[r2SCAN] C2 O6 Pu1 Rb1 (space group C2/c): total magnetic moment = 0.00 μB/formula unit
[r2SCAN] In2 Mo1 O8 Sb1 (space group Cmmm) (remark: not the ground state): total magnetic moment = 1.00 μB/formula unit
[r2SCAN] Cu1 La2 (space group I4/mmm): total magnetic moment = 1.20 μB/formula unit
[r2SCAN] Lu1 N1 O1 Zn1 (space group P3m1): total magnetic moment = 0.00 μB/formula unit
[WC] Ag3 V1 (space group Pm-3m) (remark: another spin order may be lower): total magnetic moment = 3.49 μB/formula unit
[LDA] Al4 Co1 Ni2 Rh1 (space group Fmm2): total magnetic moment = 0.05 μB/formula unit
[r2SCAN] Ba2 Nb1 O6 Sc1 (space group R-3m): total magnetic moment = 0.00 μB/formula unit
[r2SCAN] Al2 Hf3 (space group P4/mbm): total magnetic moment = 0.00 μB/formula unit
[PBE] La2 Li5 N4 Ni2 (space group I4/mmm): total magnetic moment = 1.00 μB/formula unit
[LAK] Ca2FeIr4Ge3 (space group P-4m2) (remark: other calculations of this phase find no net moment): total magnetic moment = 3.87 μB/formula unit
[PBEsol] ZrTa6B4C5 (space group R-3m): total magnetic moment = 0.00 μB/formula unit
[LDA] MnCo3Ni (space group Cm) (remark: doubtful; another spin order may be lower): total magnetic moment = 2.08 μB/formula unit
[r2SCAN+U] MgInNpBr6 (space group P-31c): total magnetic moment = 4.00 μB/formula unit
[r2SCAN] L12 Mn3Rh (space group Pm-3m): total magnetic moment = 3.87 μB/formula unit
[HSE06] Ag1 Mn1 Se2 (space group I-42d) (remark: not the ground state): total magnetic moment = 1.00 μB/formula unit
[r2SCAN+rVV10] I6 Th1 Ti1 (space group R-3) (remark: the magnetic order is undecided): total magnetic moment = 2.0 μB/formula unit